DFT results

When a Mg(In) center (next to 2 P and 2 Sb) in Ga3In2P2Sb3 (#8) (1 in 6) is calculated with LDA, the theoretical HOMO-LUMO energy gap ΔE_HL is 0.000 eV.